Computed values

Sc6As2S(310) (C2/m) by r²SCAN → adsorption energy of whole NH3 in r2SCAN -0.98 eV